Compound & Symmetry & Theory & Result \\
\hline
Zn$_2$Se$_3$O$_7$ & P1, no. 1 & hybrid DFT (HSE06) & calculated E$_g$^dir 3.37 eV \\
Nb$_2$O$_2$BrF$_5$ & P1, no. 1 & hybrid DFT (HSE06) & calculated E$_g$^dir 2.95 eV \\
MoNCl$_3$ & P$\bar{1}$, no. 2 & hybrid DFT (HSE06) & calculated E$_g$^dir 2.71 eV \\
K2CuGaP2 & Pmma & hybrid DFT (HSE06) & calculated E$_g$^dir 0.57 eV \\
ScTlRb$_2$F$_6$ & F$\bar{4}$3m, no. 216 & hybrid DFT (HSE06) & calculated E$_g$^dir 7.04 eV; ρ 4.37 g cm⁻³; energy above the lowest-energy combination of other phases 36 meV per atom \\
HfMnO$_3$ & R$\bar{3}$, no. 148 & r²SCAN+U & calculated E$_g$^dir 4.02 eV \\
KNO & P$\bar{1}$, no. 2 & r²SCANh & calculated E$_g$^dir 3.71 eV; ρ 2.43 g cm⁻³; energy above the lowest-energy combination of other phases 16 meV per atom \\
SnCs$_2$P$_2$ & Ibam, no. 72 & hybrid DFT (HSE06) & calculated E$_g$^dir 2.36 eV \\